First-principles data

Compound	Space group	System	Theory	Remark	Substitution energy [eV]
In₂AlP₃	Pm, no. 6	Si_Al (site 2 of 2), 1 out of 4	vdW-DF-C09	doubtful: it includes the strain energy of another functional's geometry	1.75
Ba₂CuZnO₄	P4/mmm, no. 123	Al_Cu, 1 out of 4	r²SCAN+SOC	-	-4.37
Cr₃C₂	Cmcm, no. 63	Sn_Cr (site 1 of 2), 1 out of 18	PBEsol	-	5.19
BaCaPt₂Ga₂	P3̄m1, no. 164	Mg_Ca, 1 out of 4	r2SCAN	-	0.64
VAl₁₂	Im3̄, no. 204	Hg_Al, 1 out of 24	PBEsol	-	0.48
Na3CrH6	R-3	Zn substituting for Cr, 1 in 7	LDA	doubtful: it includes the strain energy of another functional's geometry	2.01
chalcopyrite ZnGeP₂	I4̄2d, no. 122	Be_Ge, 1 out of 10	r²SCAN+rVV10	-	1.10
Ba₂Mg₄In₃Ga	C222, no. 21	Sn_In (5-fold site), 1 out of 9	SOGGA	doubtful: it includes the strain energy of another functional's geometry	-0.82
Ba₂LaHfO₆	C2/m, no. 12	Sc_Hf, 1 out of 4	optB88-vdW	doubtful: it includes the strain energy of another functional's geometry	2.90
SrBi₂O₄	C2/m, no. 12	Ba_Sr, 1 out of 4	rVV10	-	0.22
AgGaTe2	I-42d	Ti substituting for Ag, 1 in 8	r²SCAN+rVV10	-	0.46
La2Cr2C3	C2/m	Cu substituting for Cr, 1 in 8	PET-OMat-S (machine-learned potential)	-	1.41
LaCoPdSb₂	Cmme, no. 67	Ni_Co, 1 out of 6	r2SCAN	-	-0.51
Pb₇SnS₆Se₂	P1̄, no. 2	Bi_Pb (next to 5 S and 1 Se), 1 out of 14	LDA	doubtful: it includes the strain energy of another functional's geometry	0.79
wurtzite ZnSe	P63mc	Ca substituting for Zn, 1 in 24	r²SCAN-L	doubtful: it includes the strain energy of another functional's geometry	-1.74
Li₈N₂Te	I4₁md, no. 109	Se_N, 1 out of 8	r²SCAN+rVV10	-	0.06